Ta1 Ti2 Zn3 (space group P4/mmm) was studied in r2SCAN meta-GGA, where its bulk modulus B$_0$ equals 133 GPa.
Within r2SCAN meta-GGA, N1 Sn3 Zr5 (space group P6$_3$/mcm) is found to have a room-temperature resistivity of 79.7 μΩ cm.
Within r2SCAN+rVV10, difluorochloronium tetrafluoroborate ((ClF$_2$)(BF$_4$)) (space group P2$_1$/c) is found to have an abs(C$_Q$) for Cl of 151 MHz and a highest zero-field quadrupole resonance frequency of the Cl nuclei of 76.2 MHz.
Ba3 Si1 (space group Pnma) was studied in r2SCAN+rVV10, where its average Bader volume per Ba atom equals 39.4 Å^3 and its average Bader volume per Si atom equals 52.5 Å^3.